Calculated properties

tetragonal lanthanum vanadate by DFT (PBE) -> unit-cell volume (Z = 4) 371.5 Å³, volume per atom 15.48 Å³